ZrIr2Zn in No. 225 was studied in DFT (r2SCAN), where its interband imaginary permittivity ε″ at 0.5 eV equals 56, its interband imaginary permittivity ε″ at 0.75 eV equals 47, its interband imaginary permittivity ε″ at 1 eV equals 45, its interband imaginary permittivity ε″ at 1.25 eV equals 41, its interband imaginary permittivity ε″ at 1.5 eV equals 41 and its interband imaginary permittivity ε″ at 2 eV equals 20.

SrPdCu4 in No. 216 was studied in SevenNet-0 (machine-learned potential), where its lowest zone-center optical phonon frequency (negative if imaginary) equals 75.69 cm⁻¹.

Within r²SCAN+rVV10, LaCeCu2Bi2Sb2 in P4mm is found to have a Cu 3d PDOS per atom integrated over occupied states of 9.8, a band center ε_3d − EF of occupied Cu states of -3.27 eV, a Bi 6s PDOS per atom integrated over occupied states of 1.7, a band center ε_6s − EF of occupied Bi states of -10.87 eV, a Bi 6p PDOS per atom integrated over occupied states of 3.2 and a band center ε_6p − EF of occupied Bi states of -2.58 eV.

Ca7In10 in No. 166 was studied in DFT (r2SCAN), where its Ca 3d PDOS at EF (states/eV/Ca atom) equals 0.40, its In 5s PDOS at EF (states/eV/In atom) equals 0.066 and its In 5p PDOS at EF (states/eV/In atom) equals 0.28.

Within DFT (r2SCAN), a Sr3Cu2Sc2O5S2(001) slab in No. 139 is found to have a surface IP of 5.19 eV.

Within DFT (r2SCAN), CaAl2Ge2 in No. 194 is found to have a bulk modulus B0 of 63 GPa.

Mn3W(PO4)6 in R3 was studied in r²SCAN+U, where its electron effective mass in the ab plane equals 2.6 m₀ and its electron effective mass along c equals 2.2 m₀.

C22H28N2O2S2 in C2 was studied in r²SCAN+rVV10, where its volume per atom equals 9.1 Å³ per atom.

Within r²SCAN with HSE06 band edges, Sb on Ba's site in BaSb2B2O7 in R32 (in the growth that favours it most) (remark: further charges may be stable) is found to have a formation energy (EF = Eg/2) of 2.04 eV.

Within DFT (r2SCAN), LuZr4 in No. 87 (on the lattice of ScZr4) is found to have an electron-phonon resistivity at 300 K of 66.1 micro-ohm cm.

Within PBE+U, LuMn6FeO12 in No. 12 is found to have an a-axis lattice constant of 10.55 Å, a unit cell dimension b of 7.562 Å, a unit cell dimension c of 7.279 Å and an interaxial angle β in the conventional cell of 133.5 deg.

IrCuAl4 in No. 97 was studied in PET-OMat-S (machine-learned potential), where its lowest zone-center optical phonon frequency (negative if imaginary) equals 114.2 cm⁻¹.

Within isotropic Eliashberg theory in r²SCAN, CaRhAs2 in No. 62 is found to have a Tc (isotropic Migdal–Eliashberg) of 0.5 K.

Within DFT (r2SCAN), NaLuS2 in R-3m is found to have a Lu 5d PDOS per atom integrated over occupied states of 1.9, a Lu 4f PDOS per atom integrated over occupied states of 14, an occupied Lu 4f band center relative to the valence band maximum of -3.63 eV, a S 3p PDOS per atom integrated over occupied states of 4.9 and an occupied S 3p band center relative to the valence band maximum of -1.80 eV.

Cu2BeGeS4 in I-4 (temperature: 600, bands: hse06, carriers: holes, doping: 19) was studied in perturbation theory (r²SCAN), where its AMSET input high-frequency relative permittivity equals 7.9.

Within Boltzmann equation in r²SCAN+U, AlCrO3 in No. 161 (temperature: 300) is found to have an average frequency-normalised phonon broadening at 300 K from r2SCAN+U Boltzmann transport calculations of 0.64 % and a wave-like tunneling fraction of the lattice thermal conductivity at 300 K from the Boltzmann transport equation with r2SCAN+U of 0.95 %.

Within DFT (r2SCAN), Hf3ZrFe4 in No. 123 is found to have a formation enthalpy of -0.10 eV atom⁻¹.

Within DFT (r2SCAN), Sc3Ag2Al in No. 65 is found to have a Sc 3d PDOS at EF (states/eV/Sc atom) of 1.04, an Ag 4d PDOS at EF (states/eV/Ag atom) of 0.081 and an Al 3p PDOS at EF (states/eV/Al atom) of 0.28.

An arsenic dopant on an aluminum site in Al7BN8 in No. 8 (site 4b at 0.34 0.24 0.17, in the growth that favours it most) was studied in r²SCAN with HSE06 band edges (remark: further charges may be stable), where its formation energy (EF = Eg/2) equals 2.54 eV.

Within hybrid DFT (HSE06), Li3Cd2AuO6 in No. 12 is found to have a calculated direct band gap of 3.35 eV, a calculated fundamental gap including spin–orbit effects of 3.06 eV and a calculated SOC-corrected minimum direct gap of 3.40 eV.

The (100) surface of ScOI in C2/m (ending in I over I and 2 Sc) was studied in r²SCAN+rVV10, where its work of cleavage equals 14.5 meV/Å^2 and its direction-averaged surface stress (tensile positive) equals 0.0 N/m.

TaW5 in Cmmm (-3.6% uniaxial strain along [001]) was studied in vdW-DF3-opt2, where its volume per atom equals 15.9 Å³ per atom.

Within DFT (r2SCAN), CaRh2In in No. 225 is found to have an average Bader charge of Ca of 1.27 e, an average Bader charge of Rh of -0.84 e and an average Bader charge of In of 0.41 e.

a Bi2Se3(101) slab in No. 11 (Bi2Se3 termination above Bi2Se3) was studied in r²SCAN+rVV10, where its surface energy γ equals 0.39 J/m^2.